DFT results

| formula | symmetry | theory | result |
|---|---|---|---|
| Ba16OSe15 | No. 229 | hybrid DFT (HSE06) | volume of the conventional unit cell 2276 Å³; number of formula units Z 2 |
| Ca4B6O13 | No. 217 | hybrid DFT (HSE06) | volume of the conventional unit cell (Z = 2) 490.4 Å³; volume per atom 10.66 Å³ |
| NbSnS2Se2 | No. 8 | PBE+D3(BJ) | volume of the conventional unit cell (Z = 2) 269.8 Å³; volume per atom 22.48 Å³ |
| TaSiC2 | No. 156 | PW91 | volume of the conventional unit cell (8 atoms) 99.48 Å³ |
| NaPrSe2 | No. 166 | r2SCAN+rVV10 | volume of the conventional unit cell (hexagonal axes, 12 atoms) 327.6 Å³ |
| Hf4Ta3 | Imm2 | DFT (PBE) | volume of the conventional unit cell 289.7 Å³; number of formula units Z 2 |
| VIr | No. 11 | DFT (PBEsol) | volume of the conventional unit cell (4 atoms) 53.95 Å³ |
| DyTm3O6 | Ia-3 | DFT (r2SCAN) | volume of the conventional unit cell (Z = 8) 1138 Å³ |